Calculated properties

SrTiGeO5 (P21/c) was studied in DFT-r2SCAN, where its total magnetic moment equals 0.00 μB/formula unit.
Eu$_{2}$AuGe (Fm-3m) was studied in SCAN (remark: another spin order may be lower), where its total magnetic moment equals 13.41 μB/formula unit.
Within HSEsol, Zn16Si16Sb31P (C2) is found to have a total magnetic moment of 0.00 μB/formula unit.
antifluorite K$_{2}$O was studied in DFT-r2SCAN, where its total magnetic moment equals 0.00 μB/formula unit.